DFT results

B2Co2Gd [I4/mmm]
functional: r2SCAN
remark: the magnetic order is undecided
total magnetic moment: 7.0 μB/formula unit

GaGeMn2Rh4 [P4/nmm]
functional: r2SCAN
total magnetic moment: 9.2 μB/formula unit

Al3CeNi2 [P6/mmm]
functional: BEEF-vdW
total magnetic moment: 0.00 μB/formula unit

Ni9Pt4SiTe25 [P3]
functional: r2SCAN
total magnetic moment: 0.00 μB/formula unit